{"formula": "rhombohedral SrMg4AgIn2", "sg": "No. 166", "xc": "r²SCAN", "indium electric field gradient (V_zz) [×10²¹ V/m²]": 11.8, "η of the EFG at In": 0.00, "In NQCC (absolute value) [MHz]": 221, "highest In NQR frequency [MHz]": 36.8}
{"formula": "cubic Cs2NaMoF6", "sg": "No. 225", "xc": "r2SCAN+U", "Weiss temperature [K]": -1.3}
{"formula": "orthorhombic La6Si2Bi", "sg": "No. 71", "xc": "r²SCAN", "La-site μ_spin magnitude (incl. SOC) [μ_B]": 0.18, "net spin magnetic moment including spin–orbit interaction [μB per formula unit]": 2.46}
{"formula": "α-PbO2-type SnO2", "sg": "No. 60", "case": "N_O center", "xc": "r2SCAN with HSE06 band edges", "(3+/2+) triple donor level below the conduction band [eV]": 2.34, "(0/-) acceptor level above the valence band [eV]": 2.93, "(0/-) acceptor level below the conduction band [eV]": 0.20}
{"formula": "monoclinic WMo2Se3Te3", "sg": "No. 8", "case": "2D sheet, 1-layer-thick film", "xc": "rev-vdW-DF2", "calculated E_gap [eV]": 1.3}
{"formula": "In2CrTiF8", "sg": "P-1", "case": "(010) surface, ending in half a plane of In over 2 F, from the bulk band edges", "xc": "r2SCAN+U+rVV10", "surface ionization potential (IP) [eV]": 4.7}
{"formula": "monoclinic RbHgF4", "sg": "No. 15", "xc": "r²SCAN", "mean atomic volume [Å3/atom]": 18}
{"formula": "BiAu3O6", "sg": "C2/m", "case": "at 300 K", "xc": "r²SCAN", "median free path of the heat carriers [nm]": 15, "median v_g (heat carriers) [km/s]": 2.2, "median heat-carrier lifetime [ps]": 6.7}